Computed values

crystal & symmetry & functional & remark & result \\
\hline
Mo$_{2}$Sc$_{3}$Rb$_{5}$S$_{10}$ & C2/m & r2SCAN+rVV10 & - & magnetic moment 0.00 μB per formula unit \\
BiFeO3 & R3c & LDA & not the ground state & net magnetisation 3.44 μB per formula unit \\
MnSc4Se7 & Cm & r²SCAN & - & total spin moment per formula unit 0.00 μB \\
ZnPt$_{2}$Mg & P4/mmm & r²SCAN & - & total magnetization per formula unit 0.00 μB \\
cubic perovskite FeBaO$_{3}$ & - & r²SCAN & - & total magnetic moment per formula unit 4.0 μB \\
β-PbO2 & P42/mnm & PBE & - & net magnetisation 0.00 μB per formula unit \\
NaLi5As2 & P4/mmm & r²SCAN & - & total magnetic moment per formula unit 0.00 μB \\
PbBr$_{3}$ & Pm$\bar{3}$m & r2SCAN+rVV10 & - & net moment per formula unit 0.00 μB \\
ZnCdCa$_{3}$As$_{2}$S$_{2}$ & P2$_{1}$/m & r2SCAN+rVV10 & - & total magnetic moment 0.00 μB/formula unit \\
CrW$_{2}$B$_{6}$ & Cmcm & r²SCAN & - & total magnetization per formula unit 0.00 μB \\
RbFeNb2O7 & Pmc21 & PBE+U & - & total magnetic moment 0.00 μB per formula unit \\
GaTi$_{2}$ & P6$_{3}$/mmc & SCAN & in its own antiferromagnetic order & net moment per formula unit 0.00 μB \\
Bi$_{2}$Ba$_{3}$ & Pnma & r2SCAN+rVV10 & - & magnetic moment 0.00 μB/formula unit \\
CuLaO$_{3}$ & Pnma & r²SCAN & - & total magnetic moment 0.00 μB/formula unit \\
Bi$_{2}$RbF$_{7}$ & Cmm2 & PBE0 & - & total spin moment 0.00 μB/formula unit \\
NiV$_{2}$Sb$_{2}$ & P$\bar{6}$m2 & r2SCAN+rVV10 & - & total magnetization per formula unit 0.00 μB \\
CaRuSiSe5 & Pc & r²SCAN & - & magnetic moment 0.00 μB/formula unit \\
ReW$_{4}$Si$_{2}$B & I4/mcm & r²SCAN & - & magnetic moment 0.00 μB/formula unit \\
Ir$_{3}$Rh$_{12}$Mn & P4/mmm & r²SCAN & - & total spin moment 0.00 μB per formula unit \\
NiNaAs & P4/nmm & r²SCAN & - & net magnetic moment 0.00 μB/formula unit \\
Zn$_{2}$Pt$_{2}$Sm & P4/mmm & optPBE-vdW & another spin order may be lower & total magnetization per formula unit 5.88 μB \\
Nb$_{2}$Ag$_{2}$S$_{5}$ & Cmcm & r2SCAN+rVV10 & - & magnetic moment 0.00 μB per formula unit \\
Pt$_{3}$CoFe$_{3}$ & Cm & PBEsol & another spin order may be lower & net magnetic moment 11.08 μB/formula unit \\
K3NaNp3Se8 & R-3m & r2SCAN+rVV10 & - & net magnetisation 3.0 μB per formula unit \\